Crystal & Symmetry & Method & Formation energy by a learned potential [eV per atom] & Height by a learned potential above the mixture, or above the other try [meV per atom] & Pressure by a learned potential at DFT's cell [GPa] \\
\hline
La₃Pt₄Ge₄ & No. 71 & the learned potential PET-MAD (at r2SCAN's structures) & -1.115 & 11 & -0.5 \\